DFT results

formula; symmetry; system; theory; remark; average nearest-neighbor distance [Å]; min. Mn–1NN distance [Å]; first-shell Mn bond distance (max.) [Å]
Mn3Pt; Pm-3m; +3% biaxial strain in the (110) plane, other dimensions held; DFT-PBEsol; doubtful; 2.540; 2.540; 2.616